Compound  Space group  Case  Theory  Remark  Result
Ag2Au9Ga  P4/mmm  -  r²SCAN  -  mean atoms-in-molecules (AIM) charge on Ag 0.29 e; mean atoms-in-molecules (AIM) charge on Au -0.15 e; mean atoms-in-molecules (AIM) charge on Ga 0.73 e
LaCu2Al  P63/mmc  -  r²SCAN  -  Drude plasma energy ħΩ_p 4.15 eV; vF,rms 4.31 ×10⁵ m/s; product of electrical resistivity ρ and carrier mean free path λ 14.6 ×10⁻¹⁶ Ω m²; minimum unscreened plasma frequency 3.13 eV; largest principal plasma frequency 4.58 eV; ρλ along the most favorable axis 13.7 ×10⁻¹⁶ Ω m²
MgZrAu2  Fm-3m  -  r²SCAN  -  ε″ (interband, 3 eV) 8.6; ε″ (interband, 5 eV) 8.0
InAl4As4Sb  I-4m2  +2.4% (001) biaxial strain  r²SCAN  -  calculated band gap 1.28 eV
Sn3GeO8  Immm  Sb_Sn center, at (0, 0, 0) on Wyckoff site 2a, growth optimized to form this defect  r²SCAN with HSE06 band edges  further charges may be stable  ΔEf(q = +1) with the Fermi energy at the VBM -2.87 eV
Ru4PtNi  Pm  Pm-ordered  optPBE-vdW  doubtful: it includes the strain energy of another functional's geometry  energy relative to the Amm2 ordering -8.200 meV atom⁻¹
TaSi  C2/m  no spin  r²SCAN  -  mass density 10.91 g/cc; atomization energy per atom 6.64 eV/atom; DOS at the Fermi level 0.333 per eV per atom
Mg2Pd4In3  P-3m1  Ni_Pd center (14-fold site), 1 out of 16  r²SCAN+rVV10  -  ΔE_sub 1.02 eV